## MgMnSe₂ (No. 115), +1% equibiaxial strain in (001)
PBEsol+SOC results
net magnetic moment μ: 1.2 μB/atom

## IrRu/SiO₂
r2SCAN meta-GGA results
remark: a learned potential made the glass
EWF: 4.56 eV
vacuum work function of the separated metal slab: 4.80 eV
work of adhesion W_ad for rigid separation: 0.742 J m⁻²

## tetragonal Ti₅Te₄ (100)/monoclinic Ba₂TiO₄ (101̄) junction
r²SCAN+rVV10 results
remark: this method failed a lab check: work of separation
work of separation (WoS): 0.94 J m⁻²

## zinc-blende InP (No. 216), cadmium-for-indium substitution next to a nitrogen-for-phosphorus substitution (Cd_In–N_P)
HSE06 hybrid DFT results
pairing energy for Cd_In′ + N_P× → (Cd_In–N_P)′ (positive means attraction): 0.11 eV

## Co₂Sn₃Te₃ (No. 148)
HSE06, with r²SCAN's spin-orbit correction results
calculated photodiode band gap: 1.04 eV

## Si2(CN2)N2 (Aea2), interstitial Li, in equilibrium with the phases into which the crystal would decompose
r²SCAN with HSE06 band edges results
remark: further charges may be stable
defect formation energy E^f for a mid-gap Fermi level: 1.01 eV

## LiTl2VCl6 (C2/m)
r²SCAN+U+rVV10 results
electron effective mass: 10.00 m_0

## Sr₂Zn₂Si₃ (No. 63)
r2SCAN meta-GGA results
Sr 4d PDOS at E_F (states/eV/Sr atom): 0.29
Zn 3d PDOS at E_F (states/eV/Zn atom): 0.007
Si 3p PDOS at E_F (states/eV/Si atom): 0.19

## Cu₂AuVSe₄ (No. 144)
r2SCAN meta-GGA results
V/N: 23 A^3/atom

## Ba₂CuO₃ (No. 12)
DFT-LDA results
average DOS within approximately ±0.4 eV of the Fermi level: 0.138 states/eV per atom

## Ca₃Mg₂Cu₂P₄ (No. 164)
r²SCAN shifted to the HSE06 gap results
refractive index extrapolated to infinite wavelength: 2.97
ε_inf: 8.80
refractive index at a wavelength of 589 nm: 3.56
long-wavelength birefringence: 0.147
Δn at 589 nm: 0.374
direct optical absorption onset E_onset at 1 μm⁻¹: 2.03 eV

## PdIr2Si2 (P-3m1)
HSE06 hybrid DFT results
lowest optical-branch frequency at the BZ center (negative for an imaginary mode): 121.0 1/cm

## Mo₄N₃(011) surface (No. 44)
r2SCAN meta-GGA results
surface energy: 2.3 J m⁻²

## Nb3SI4Br3 (P3m1)
r²SCAN+SOC results
spin splitting of the valence band: 4 meV
spin-orbit-induced spin splitting in the conduction band: 8 meV

## V2Fe3 (I4/mmm)
r2SCAN meta-GGA results
B_0: 147 GPa

## C5H3ClN2O2 (P1), at 8 GPa
HSE06+BSE results
binding energy E_b of the lowest-energy direct exciton: 1.884 eV
lowest bright exciton energy: 2.627 eV

## TiSnO3 (R3m), (11-23) surface
r2SCAN meta-GGA results
surface energy: 0.7 J m⁻²

## BSO₄F (No. 146)
r2SCAN meta-GGA results
remark: without LO-TO splitting
highest optical phonon frequency at Γ: 1404 1/cm

## In₂Ga₂Al₃P₇ (No. 160)
HSE06 hybrid DFT results
calculated band gap E_g: 1.8 eV

## Fe₃AuO (No. 63)
r2SCAN meta-GGA results
mean Bader effective charge Q_B of Fe: 0.74 e
mean Bader effective charge Q_B of Au: -0.90 e
mean Bader effective charge Q_B of O: -1.32 e

## NbNi₂Si₂ (No. 127)
PET-OMat-S (machine-learned potential) results
lowest optical-branch frequency at the BZ center (negative for an imaginary mode): 79.21 1/cm

## α-ZnP₂O₆ (No. 15), sulfur-for-oxygen substitution (S_O), 8f site at (0.12, 0.07, 0.66)
r²SCAN with HSE06 band edges results
remark: further charges may be stable
ZPL (e⁻ capture at q = +1): 5.40 eV
reorganisation energy λ for electron capture by a centre of charge +1: 1.22 eV
average phonon energy for electron capture in charge state +1: 72 meV
lower limit of the Huang-Rhys parameter for electron capture at q = +1: 16.9
configuration-coordinate crossing-point barrier for electron capture by the +1 charge state: 3.58 eV
photoluminescence peak energy for radiative recombination of a conduction-band electron with the defect in charge state +1: 4.18 eV

## ScTiPd2 (Fm-3m)
r2SCAN meta-GGA results
unscreened Drude plasma energy: 3.79 eV
smallest eigenvalue of the unscreened plasma frequency tensor: 3.69 eV
energy of the lowest-lying plasmon: 10.92 eV
plasmonic quality factor −ε_1/ε_2 at 633 nm: 1.3
total solar absorptance of an opaque surface: 38 %
visible light transmittance of a 10 nm film: 62 %

## corundum-type In2O3 (R-3c), C on O's site
r²SCAN with HSE06 band edges results
remark: further charges may be stable
zero-phonon line for hole capture in charge state +3: 1.96 eV
Franck–Condon shift for hole capture at charge +3: 0.98 eV
mean energy of the phonons coupled to hole capture by a centre of charge +3: 85 meV
lower bound on the electron–phonon coupling strength (Huang–Rhys S) for hole capture at defect charge +3: 11.6

## BaAgScSe₃ (No. 11), silver vacancy (V_Ag)
DD-RSH-CAM results
acceptor level (0/-) above E_v: 0.03 eV
acceptor level (0/-) below E_c: 1.72 eV

## Hg₂SiTe₄ (No. 121)
DFT (PBEsol) results
V/N: 33 A^3/atom

## MgHg₃Se₄ (No. 215), selenium vacancy (V_Se)
r²SCAN+rVV10 with HSE06 band edges results
remark: further charges may be stable
transition level (2+/0) above E_v: 0.67 eV
transition level (2+/0) below E_c: 0.10 eV

## LaIrGe (No. 194)
r²SCAN+SOC results
average DOS within approximately ±0.2 eV of the Fermi level: 0.750 states/eV per atom

## GaP₂ (No. 205), same cell size and shape as SiP₂
HSE06 hybrid DFT results
calculated band gap E_g: 0.0 eV

## Sn₂Sb(100) surface (No. 141)
r²SCAN+rVV10 results
surface energy: 0.5 J m⁻²

## Ti2Ir2Cu2GaAl (P-4m2)
r2SCAN meta-GGA results
average Bader volume of Ti: 9.2 Å³
average Bader volume of Ir: 24.1 Å³
average Bader volume of Cu: 13.2 Å³
average Bader volume of Ga: 12.5 Å³
average Bader volume of Al: 6.0 Å³

## RbNbAsO₅Cl (No. 129), molybdenum-for-niobium substitution (Mo_Nb), 1 in every 4 substituted
HLE17 results
net μ_spin per cell: 1 μB
largest single-site spin moment (m_max): 0.962 μB